First-principles data

With PBEsol, we obtain for MgTaNi2 (No. 123) a unit cell volume (Z = 1) of 58.52 Å³.
With PBEsol, we obtain for Pb7SSe5Te (No. 160) a unit cell volume (hexagonal axes, Z = 3) of 1204 Å³ and a volume per atom of 28.67 Å³.
Calculations on FrRhH4 (C2/c) with r2SCAN yield a unit cell volume of 418.1 Å³, a number of atoms in the cell of 24 and a volume per atom of 17.42 Å³.
With LDA, we obtain for CdMnTe2 (No. 31) (remark: not the ground state) a unit cell volume of 252.3 Å³ and a number of atoms in the cell of 8.
Calculations on Pd2AuNiGe2 (P-6m2) with MACE-MPA-0 (machine-learned potential) yield a unit cell volume of 91.90 Å³ and a number of formula units Z of 1.
Calculations on Ti2Cd (No. 139) with rVV10 yield a unit cell volume of 111.3 Å³ and a number of formula units Z of 2.
With r2SCAN, we obtain for Si31C (No. 217) a unit cell volume of 1241 Å³ and a number of formula units Z of 2.
With r2SCAN, we obtain for Sr3PdGa3 (C2/m) a unit cell volume of 771.4 Å³ and a number of formula units Z of 4.
With OFR2, we obtain for ZrAuIn2 (No. 123) a unit cell volume of 80.66 Å³ and a number of formula units Z of 1.
Calculations on Sn3GeSe4S4 (No. 1) with SevenNet-l3i5+D3(BJ) (machine-learned potential) yield a unit cell volume of 324.7 Å³ and a number of atoms in the cell of 12.
With PBE, we obtain for ordered In0.5Ga0.5N (No. 115) a unit cell volume of 55.93 Å³, a number of atoms in the cell of 4 and a volume per atom of 13.98 Å³.
With LDA, we obtain for AuAs (Cmcm) a unit cell volume of 167.1 Å³ and a number of formula units Z of 4.
With PBEsol, we obtain for LiAg3TiSe4 (No. 215) a unit cell volume of 219.7 Å³ and a number of atoms in the cell of 9.
Calculations on NaTl23Cu7MoBr48 (No. 2) with r²SCAN+U+rVV10 yield a unit cell volume of 2372 Å³ and a number of atoms in the cell of 80.
Calculations on BiB3O6 (No. 2) with r2SCAN yield a unit cell volume of 479.6 Å³ and a number of atoms in the cell of 40.
Calculations on InGa2Bi3 (P3m1) with PET-MAD-S 1.6 (machine-learned potential) yield a unit cell volume (6 atoms) of 205.0 Å³ and a volume per atom of 34.16 Å³.